Calculated properties

Sr2In3Ge in Pmm2 by DFT (r2SCAN) -> energy above hull 73 meV/atom, cohesive energy 2.98 eV/atom, states at Fermi level 0.36 per eV per atom, unenhanced Sommerfeld coefficient 5.04 mJ/(mol K²), density 5.35 g/cm³
CuPd2O4 in Fd-3m by r2SCAN+U -> energy above hull 132 meV/atom, states at Fermi level 0.47 per eV per atom, unenhanced Sommerfeld coefficient 7.77 mJ/(mol K²), density 7.01 g/cm³
CuTaNbS4 in P3m1 by r2SCAN+rVV10 -> energy above hull 32 meV/atom, cohesive energy 5.60 eV/atom, states at Fermi level 0.32 per eV per atom, unenhanced Sommerfeld coefficient 5.32 mJ/(mol K²), density 6.25 g/cm³, formation energy with spin-orbit coupling -1.091 eV/atom
Sc3NiGe2 in Pnma by DFT (r2SCAN) -> energy above hull 18 meV/atom, cohesive energy 4.93 eV/atom, states at Fermi level 0.51 per eV per atom, unenhanced Sommerfeld coefficient 7.20 mJ/(mol K²), density 5.05 g/cm³
Y6AgGa5 in Cmmm by DFT (r2SCAN) -> energy above hull 85 meV/atom, cohesive energy 4.09 eV/atom, states at Fermi level 0.45 per eV per atom, unenhanced Sommerfeld coefficient 12.7 mJ/(mol K²), density 5.97 g/cm³
BaScMg4 in F-43m by DFT (r2SCAN) -> energy above hull 102 meV/atom, cohesive energy 2.12 eV/atom, states at Fermi level 0.68 per eV per atom, unenhanced Sommerfeld coefficient 9.60 mJ/(mol K²), density 2.76 g/cm³
TaPdZn2 in P4/mmm by DFT (r2SCAN) -> energy above hull 112 meV/atom, cohesive energy 4.01 eV/atom, states at Fermi level 0.37 per eV per atom, unenhanced Sommerfeld coefficient 3.48 mJ/(mol K²), density 11.69 g/cm³, formation energy with spin-orbit coupling -0.255 eV/atom
CoRh2IrO8 in P2/m by r2SCAN+U -> energy above hull 14 meV/atom, states at Fermi level 0.41 per eV per atom, unenhanced Sommerfeld coefficient 11.5 mJ/(mol K²), density 8.07 g/cm³, formation energy with spin-orbit coupling -1.060 eV/atom
Sc2WC3 in Pbam by DFT (r2SCAN) -> energy above hull 92 meV/atom, cohesive energy 6.94 eV/atom, states at Fermi level 0.34 per eV per atom, unenhanced Sommerfeld coefficient 4.86 mJ/(mol K²), density 7.16 g/cm³, formation energy with spin-orbit coupling -0.456 eV/atom
Ag4Te3Se2 in C2/m by r2SCAN+rVV10 -> energy above hull 137 meV/atom, cohesive energy 2.79 eV/atom, states at Fermi level 0.25 per eV per atom, unenhanced Sommerfeld coefficient 5.31 mJ/(mol K²), density 6.75 g/cm³, formation energy with spin-orbit coupling 0.057 eV/atom
YbCu4Ag in F-43m by DFT (r2SCAN) -> energy above hull 0.0 meV/atom, cohesive energy 3.59 eV/atom, states at Fermi level 0.71 per eV per atom, unenhanced Sommerfeld coefficient 10.02 mJ/(mol K²), density 10.07 g/cm³, formation energy with spin-orbit coupling -0.194 eV/atom; vs experiment: Sommerfeld coefficient 250.2 mJ/(mol K²)
YPd4ZnAl2 in R-3m by DFT (r2SCAN) -> energy above hull 68 meV/atom, cohesive energy 4.46 eV/atom, states at Fermi level 0.41 per eV per atom, unenhanced Sommerfeld coefficient 7.68 mJ/(mol K²), density 7.90 g/cm³
CsNiTc2O8 in P-1 by r2SCAN+U -> energy above hull 61 meV/atom, states at Fermi level 0.38 per eV per atom, unenhanced Sommerfeld coefficient 10.8 mJ/(mol K²), density 4.03 g/cm³
Fr3ZnF6 in Fm-3m by DFT (r2SCAN) -> energy above hull 0.0 meV/atom, states at Fermi level 0.37 per eV per atom, unenhanced Sommerfeld coefficient 8.8 mJ/(mol K²), density 6.51 g/cm³, formation energy with spin-orbit coupling -2.563 eV/atom
La2Co2Cu in Immm by DFT (r2SCAN) -> energy above hull 87 meV/atom, cohesive energy 4.26 eV/atom, states at Fermi level 0.58 per eV per atom, unenhanced Sommerfeld coefficient 6.85 mJ/(mol K²), density 7.63 g/cm³
SrCa2 in Cmcm by DFT (r2SCAN) -> energy above hull 0.0 meV/atom, cohesive energy 1.99 eV/atom, states at Fermi level 0.52 per eV per atom, unenhanced Sommerfeld coefficient 3.66 mJ/(mol K²), density 1.96 g/cm³
Pd2Zn5 in C2/c by DFT (r2SCAN) -> energy above hull 33 meV/atom, cohesive energy 2.60 eV/atom, states at Fermi level 0.28 per eV per atom, unenhanced Sommerfeld coefficient 4.69 mJ/(mol K²), density 9.12 g/cm³
SmNi2Sb2 in P4/nmm by DFT (r2SCAN) (remark: 4f levels left out) -> energy above hull 26 meV/atom, states at Fermi level 0.39 per eV per atom, unenhanced Sommerfeld coefficient 4.65 mJ/(mol K²), density 8.72 g/cm³, formation energy with spin-orbit coupling -0.657 eV/atom
YCo2Al9 in P6/mmm by DFT (r2SCAN) -> energy above hull 61 meV/atom, cohesive energy 4.16 eV/atom, states at Fermi level 0.34 per eV per atom, unenhanced Sommerfeld coefficient 9.6 mJ/(mol K²), density 3.73 g/cm³
CeMg12 in I4/mmm by DFT (r2SCAN) -> energy above hull 0.0 meV/atom, cohesive energy 1.93 eV/atom, states at Fermi level 0.40 per eV per atom, unenhanced Sommerfeld coefficient 12.3 mJ/(mol K²), density 2.29 g/cm³
Nb2FeSi3 in P63/mmc by DFT (r2SCAN) -> energy above hull 27 meV/atom, cohesive energy 5.79 eV/atom, states at Fermi level 0.34 per eV per atom, unenhanced Sommerfeld coefficient 4.74 mJ/(mol K²), density 6.87 g/cm³
SrMgSi2 in Pnma by DFT (r2SCAN) -> energy above hull 0.0 meV/atom, cohesive energy 3.62 eV/atom, states at Fermi level 0.13 per eV per atom, unenhanced Sommerfeld coefficient 1.20 mJ/(mol K²), density 3.07 g/cm³
Nb4InB2As in P-6m2 by DFT (r2SCAN) -> energy above hull 54 meV/atom, cohesive energy 6.05 eV/atom, states at Fermi level 0.28 per eV per atom, unenhanced Sommerfeld coefficient 5.20 mJ/(mol K²), density 7.68 g/cm³
Sr2Pt7AlP3 in I-4m2 by DFT (r2SCAN) -> energy above hull 7 meV/atom, cohesive energy 5.36 eV/atom, states at Fermi level 0.33 per eV per atom, unenhanced Sommerfeld coefficient 10.0 mJ/(mol K²), density 12.22 g/cm³, formation energy with spin-orbit coupling -0.936 eV/atom
TiRuIr6 in P4/mmm by DFT (r2SCAN) -> energy above hull 39 meV/atom, cohesive energy 7.09 eV/atom, states at Fermi level 0.79 per eV per atom, unenhanced Sommerfeld coefficient 14.88 mJ/(mol K²), density 19.06 g/cm³, formation energy with spin-orbit coupling -0.376 eV/atom
Tl3U3SnS8 in R-3m by r2SCAN+rVV10 -> energy above hull 54 meV/atom, cohesive energy 4.76 eV/atom, states at Fermi level 0.26 per eV per atom, unenhanced Sommerfeld coefficient 9.2 mJ/(mol K²), density 6.72 g/cm³, formation energy with spin-orbit coupling -1.178 eV/atom
Ni5Cu2Sb in I4/mmm by DFT (r2SCAN) -> energy above hull 41 meV/atom, cohesive energy 4.22 eV/atom, states at Fermi level 0.63 per eV per atom, unenhanced Sommerfeld coefficient 11.92 mJ/(mol K²), density 9.62 g/cm³, formation energy with spin-orbit coupling -0.022 eV/atom
CrFe2Zn in Cmm2 by DFT (r2SCAN) -> energy above hull 201 meV/atom, cohesive energy 3.41 eV/atom, states at Fermi level 0.56 per eV per atom, unenhanced Sommerfeld coefficient 5.28 mJ/(mol K²), density 7.93 g/cm³
Y8Bi3Te4Se in R-3m by r2SCAN+rVV10 -> energy above hull 32 meV/atom, cohesive energy 4.91 eV/atom, states at Fermi level 0.36 per eV per atom, unenhanced Sommerfeld coefficient 13.4 mJ/(mol K²), density 6.87 g/cm³, formation energy with spin-orbit coupling -1.447 eV/atom
V8CN2 in C2/m by DFT (r2SCAN) -> energy above hull 84 meV/atom, cohesive energy 5.64 eV/atom, states at Fermi level 0.61 per eV per atom, unenhanced Sommerfeld coefficient 15.7 mJ/(mol K²), density 6.02 g/cm³
MnFeB in P-1 by DFT (r2SCAN) -> energy above hull 88 meV/atom, cohesive energy 4.92 eV/atom, states at Fermi level 0.39 per eV per atom, unenhanced Sommerfeld coefficient 2.76 mJ/(mol K²), density 7.14 g/cm³
Ti5VRu4 in P4/mmm by DFT (r2SCAN) -> energy above hull 0.0 meV/atom, cohesive energy 6.02 eV/atom, states at Fermi level 0.48 per eV per atom, unenhanced Sommerfeld coefficient 11.4 mJ/(mol K²), density 7.84 g/cm³